{"compound": "Sc3Co2Sn3", "space_group": "Cmcm", "method": "DFT-r2SCAN", "DOS at E_F with SOC [per eV per atom]": 0.43}
{"compound": "MgHf2O5", "space_group": "Cmcm", "method": "DFT-HSE06", "computed smallest direct gap [eV]": 6.45, "computed E_g (with SOC) [eV]": 6.44}
{"compound": "Mg6Rh5Ag", "space_group": "Cmmm", "method": "DFT-r2SCAN", "DOS(E_F) [per eV per atom]": 0.39}
{"compound": "zinc-blende GaAs", "space_group": "F-43m", "system": "As on Ga's site next to N on As's site", "method": "DFT-HSE06", "net spin moment at charge 0 [μ_B]": 0}
{"compound": "ordered Hf0.75Ti0.25O2", "space_group": "I-42m", "method": "DFT-r2SCAN", "in-plane (ab) electron effective mass [m_0]": 2.4}
{"compound": "Cu2AlBS4", "space_group": "I-4", "system": "at 600 K", "method": "DFT-r2SCAN", "lattice thermal conductivity (κ_l) along [100] [W/(m·K)]": 3.0, "phonon thermal conductivity along b [W/(m·K)]": 3.0, "lattice thermal conductivity along [001] [W/(m·K)]": 3.6}
{"compound": "ordered Hf0.875Zr0.125O2", "space_group": "I-4m2", "method": "QSGW", "computed E_g [eV]": 7.71}
{"compound": "Na2CeTbSe4", "space_group": "P2/m", "method": "r²SCAN+rVV10", "remark": "4f levels left out", "computed smallest direct gap [eV]": 0.74}
{"compound": "La2Pt3Sn", "space_group": "P63/mmc", "method": "DFT-r2SCAN", "absorptive part of the interband relative permittivity at 3 eV": 16, "absorptive part of the interband relative permittivity at 5 eV": 9.3}
{"compound": "Cu2MgO4", "space_group": "I41/amd", "method": "DFT-PBEsol", "softest optical mode frequency at q = 0 (negative if unstable) [1/cm]": 71.71, "average κ_L at 300 K [W/(m·K)]": 20.88, "κ_L perpendicular to c at 300 K [W/(m·K)]": 29.34, "κ_ph ∥ c at 300 K [W/(m·K)]": 3.961, "average κ_L at 300 K (isotopically pure) [W/(m·K)]": 21.17}
{"compound": "CoAl2F9", "space_group": "C2/m", "method": "r²SCAN+U", "energy above hull (E_hull) [meV/atom]": 34, "ρ_calc [g/cm^3]": 3.18}
{"compound": "potassium hexachlororuthenate(IV)", "space_group": "C2/m", "system": "(11-1) slab, terminated by KCl2 over Cl", "method": "r²SCAN+rVV10", "mean tensile surface stress (τ_11 + τ_22)/2 [N/m]": 0.1}